First-principles data

CaMgGe4O10 in Pmc21; OFR2 (remark: doubtful: it includes the strain energy of another functional's geometry); energy of mixing ΔE_mix (reference states: CaGe2O5 and MgGe2O5, both in space group Pbam) 7.560 meV per atom